Task: estimate the r2SCAN+rVV10 result for GdS2Br2 [P-1].
Answer: hull distance 66 meV per atom, crystal binding energy relative to isolated atoms 4.15 eV atom⁻¹ and theoretical density 3.97 g/cm^3

Q: What does r2SCAN+U give for the strontium manganese oxide Sr₂Mn₃O₈ [C2/m]?
A: The hull distance is 17 meV per atom and the theoretical density is 4.78 g/cm^3.

Q: What does r2SCAN meta-GGA give for Ge1 Se4 Zn2 [I4̄]?
A: The hull distance is 16 meV per atom, the crystal binding energy relative to isolated atoms is 3.03 eV atom⁻¹ and the theoretical density is 5.15 g/cm^3.

Task: estimate the r2SCAN+U result for Ni1 O8 P2 Te1 [P1̄].
Answer: hull distance 57 meV per atom, theoretical density 3.89 g/cm^3 and E_form (SOC) -1.905 eV atom⁻¹

Task: estimate the r2SCAN+rVV10 result for Na2 P1 Rb1 S4 [P4̄2₁c].
Answer: hull distance 0.0 meV per atom, crystal binding energy relative to isolated atoms 3.48 eV atom⁻¹ and theoretical density 2.56 g/cm^3

Task: estimate the r2SCAN+rVV10 result for the sodium manganese gallium selenide NaMn₂GaSe₄ [Pmn2₁].
Answer: hull distance 34 meV per atom, crystal binding energy relative to isolated atoms 3.67 eV atom⁻¹ and theoretical density 4.20 g/cm^3

Q: What does r2SCAN+U+rVV10 give for the cesium potassium chromium bromide Cs₃KCr₂Br₉ [P3̄m1]?
A: The hull distance is 45 meV per atom and the theoretical density is 4.25 g/cm^3.

Q: What does r2SCAN+U give for the barium dysprosium iron oxide BaDyFe₂O₅ [Pmma] (remark: 4f levels left out)?
A: The hull distance is 16 meV per atom, the theoretical density is 6.97 g/cm^3 and the total moment (4f moments not included) is 0.00 μB per formula unit.

Task: estimate the r2SCAN meta-GGA result for the sodium rhodium vanadium selenide Na₃Rh₂VSe₆ [C2/m].
Answer: hull distance 28 meV per atom, crystal binding energy relative to isolated atoms 3.75 eV atom⁻¹ and theoretical density 5.37 g/cm^3

Q: What does r2SCAN+rVV10 give for Ba2AuP3 [P21/c]?
A: The hull distance is 0.0 meV per atom, the crystal binding energy relative to isolated atoms is 4.18 eV atom⁻¹, the theoretical density is 6.11 g/cm^3 and the E_form (SOC) is -1.033 eV atom⁻¹.

Task: estimate the r2SCAN+rVV10 result for Rb4Co2S5 [P-1].
Answer: hull distance 12 meV per atom, crystal binding energy relative to isolated atoms 3.58 eV atom⁻¹ and theoretical density 3.41 g/cm^3

Task: estimate the r2SCAN meta-GGA result for the Sr-Ca-Ga compound SrCaGa [C2/m].
Answer: hull distance 47 meV per atom, crystal binding energy relative to isolated atoms 2.57 eV atom⁻¹ and theoretical density 3.26 g/cm^3